With r2SCAN+rVV10, we obtain for monoclinic Tl2Au2ThTe4 (space group #12) a b-axis hole mass mh,b of 0.67 m_0, an effective hole mass 10° away from the [10−1] direction of 1.8 m_0 and an effective hole mass 25° away from the [101] direction of 3.7 m_0.

Calculations on rhombohedral TiCuB (space group #166) with r2SCAN meta-GGA yield a density of electronic states g(E) within roughly 0.2 eV on either side of the Fermi level of 0.500 states/eV per atom and a total energy with respect to the P-3m1 structure of 14.93 meV/atom.

With r2SCAN meta-GGA, we obtain for monoclinic Fe3CoPt6 (space group #11) a volume per atom of 14.2 A^3/atom.

With r2SCAN meta-GGA, we obtain for the (112) surface of Ge5Si11 (space group Cm) (ending in Ge3Si5 over Ge2Si6, from the bulk band edges) a surface ionization energy of 4.90 eV.

With r2SCAN+rVV10, we obtain for chalcopyrite In0.5Al0.5As an electron density-of-states effective mass of 0.088 m_0, an effective density of states in the conduction band at 300 K of 6.6e+17 cm⁻³, a gap to the next-higher conduction band of 0.37 eV, an effective mass of holes of 0.48 m_0, a valence band DOS mass of 1.1 m_0 and an effective density of states in the valence band at 300 K of 3e+19 cm⁻³.

Calculations on KLiS (space group P4/nmm) with r2SCAN meta-GGA yield an average self-force constant of K of 38 N/m, an average self-force constant of Li of 46 N/m and an average self-force constant of S of 70 N/m.

Calculations on tetragonal YSc2In (space group #119) with r2SCAN meta-GGA yield a Vzz at the Y nucleus of 1.07 ×10²¹ V/m², an yttrium electric field gradient (EFG) asymmetry parameter of 0.00, a Vzz at the In nucleus of 5.92 ×10²¹ V/m², an indium electric field gradient (EFG) asymmetry parameter of 0.00, an absolute value of the nuclear quadrupole coupling constant of indium of 110 MHz and a highest In NQR frequency of 18.4 MHz.

Calculations on rhombohedral CuZrNS (space group #166) with HSE06 hybrid DFT yield a calculated minimum direct energy gap of 2.46 eV and a calculated Eg^SOC of 1.43 eV.

With r2SCAN+rVV10, we obtain for C16H17NO3S (space group P-1) a mean atoms-in-molecules (AIM) charge on C of 0.23 e, a mean atoms-in-molecules (AIM) charge on H of 0.08 e, a mean atoms-in-molecules (AIM) charge on O of -1.19 e, a mean atoms-in-molecules (AIM) charge on N of -1.34 e and a mean atoms-in-molecules (AIM) charge on S of 0.00 e.

Calculations on a Co-on-Ni substitution (10-fold site) in monoclinic PtPd3Ni4Si8 (space group #6) (1 in 8) with HSE06 hybrid DFT yield a density of electronic states g(E) within roughly 0.4 eV on either side of the Fermi level of 0.203 states/eV per atom.

Calculations on CaTi2O4-type magnesium chromite(131) surface (outermost layer a half layer of O, subsurface a half layer of MgO, a half layer of Cr2O, a half layer of MgO, a half layer of O and O) with r2SCAN+U yield an outward displacement of the outermost O atoms relative to the slab centre of 0.06 Å.

Calculations on triclinic Gd3(BO3)S3 (space group #2) with HSE06 hybrid DFT yield an ε∞ of 5.21, an index of refraction (n) of 2.28, a refractive index anisotropy (Δn) of 0.061, a R (below Eg) of 0.153 and an αe of 23.6 Å³ per formula unit.

Calculations on orthorhombic Cs2BiWO4(PO4) (space group #73) with r2SCAN meta-GGA yield a Vzz at the Cs nucleus of -7.00 ×10²¹ V/m², a cesium electric field gradient (EFG) asymmetry parameter of 0.70, an absolute value of the nuclear quadrupole coupling constant of cesium of 0.581 MHz, a highest Cs NQR frequency of 0.118 MHz, a Vzz at the Bi nucleus of -8.82 ×10²¹ V/m² and a bismuth electric field gradient (EFG) asymmetry parameter of 0.73.

Calculations on Ac2CdMnO6 (space group C2/m) with r2SCAN+U yield an effective hole mass along a direction tilted 18° from the c axis of 1.8 m_0, a hole effective mass at 18° from the a* axis of 2.0 m_0 and a b-axis hole mass mh,b of 2.4 m_0.

With r2SCAN meta-GGA, we obtain for La2Mn3Cu9As7 (space group P-6) a bulk elastic modulus of 101 GPa.

Calculations on trigonal In7Sn2 (space group #162) (-0.8% biaxial strain in the (11-20) plane) with WC (remark: doubtful) yield a density of electronic states g(E) within roughly 0.2 eV on either side of the Fermi level of 0.460 states/eV per atom.

With r2SCAN meta-GGA, we obtain for orthorhombic Nb4Zn (space group #69) a Vzz at the Zn nucleus of -5.96 ×10²¹ V/m², a zinc electric field gradient (EFG) asymmetry parameter of 0.41, an absolute value of the nuclear quadrupole coupling constant of zinc of 17.6 MHz and a highest Zn NQR frequency of 5.11 MHz.

With B1WC, we obtain for orthorhombic ScGaAlN3 (space group #44) (-1% biaxial strain in the (001) plane) a calculated band-gap energy of 2.75 eV.

Calculations on tetragonal Ga2AsS4 (space group #126) with r2SCAN meta-GGA yield an electron mass m* in the basal (ab) plane of 3.1 m_0 and an electron mass parallel to the c-axis of 3.5 m_0.

Calculations on hexagonal Y3PdSn3Ge2 (space group #189) with r2SCAN meta-GGA yield a Fermi-level density of states of 0.51 per eV per atom.

Calculations on orthorhombic La3GaO6 (space group #36) with Boltzmann equation in r2SCAN yield a ratio of coherence conductivity κc to total lattice thermal conductivity κL at 300 K (BTE with the r2SCAN functional) of 11.47 %, a max-to-min anisotropy ratio of the phonon thermal conductivity at 300 K from r²SCAN BTE calculations of 1.66, a minimum over directions of the lattice thermal conductivity κl at 300 K from r2SCAN Boltzmann transport of 2.53 W/mK, an average relative linewidth ⟨Γ/ω⟩ at 300 K from the r2SCAN phonon Boltzmann equation of 2.58 %, a lattice thermal conductivity (κxx + κyy + κzz)/3 at 300 K (r2SCAN, BTE) of 3.23 W/mK and a direction-averaged κL (r2SCAN, 300 K, 20 nm grains) of 1.47 W/mK.

Calculations on tetragonal Sc3Cu2Al(101) surface (space group #123) (12.3 Å film) with r2SCAN meta-GGA yield a mean nearest-neighbour distance of 2.721 Å, a slab thickness d between the centres of the outermost atoms of 10.99 Å and a minimum distance between any two atoms of 2.596 Å.

Calculations on rhombohedral LiPdF6 (space group #148) with r2SCAN meta-GGA yield an avg. spin mag. moment per Pd (own + induced) of 1 μB.

Calculations on trigonal ScPd2ZnAl2 (space group #164) with r2SCAN meta-GGA yield an elastic shear modulus of 40.3 GPa, a Young's modulus (Y) of 109 GPa, a negative ratio of transverse to axial strain of 0.35, a D_calc of 6.54 g/cm^3, a bulk modulus of 113 GPa and a universal anisotropy index (5G_V/GR + KV/KR − 6) of 0.96.